{"compound": "YScNi2Sb2", "space_group": "Pm", "method": "r2SCAN", "electrons per atom (filled shells, Sb 5s)": 1.5, "band centre from the valence band top (filled shells, Sb 5s) [eV]": -10.08, "electrons per atom (filled shells, Sb 5p)": 3.8, "band centre from the valence band top (filled shells, Sb 5p) [eV]": -3.43}
{"compound": "FeNiAs6", "space_group": "C2/m", "method": "r2SCAN", "electrons per atom (filled shells, As 4p)": 3.4, "band centre from the Fermi level (filled shells, As 4p) [eV]": -3.73}